DFT results

| Crystal | Space group | Functional | Vibrational free energy (50 K) [meV/atom] | Vibrational free energy (100 K) [meV/atom] | Vibrational free energy (200 K) [meV/atom] | Vibrational free energy (298 K) [meV/atom] | Vibrational free energy (600 K) [meV/atom] | Vibrational free energy (1000 K) [meV/atom] |
|---|---|---|---|---|---|---|---|---|
| CuGa3As2Se2 | P-4m2 | DFT (r2SCAN) | 31 | 26 | 7 | -24 | -160 | -400 |
| CrSe2 | R3m | r2SCAN+rVV10 | 35 | 31 | 15 | -13 | -139 | -365 |
| BeI2 | I41/acd | r2SCAN+rVV10 | 35 | 28 | 3 | -32 | -181 | -436 |
| orthorhombic Ni2Ge | - | DFT (r2SCAN) | 33 | 30 | 14 | -14 | -141 | -368 |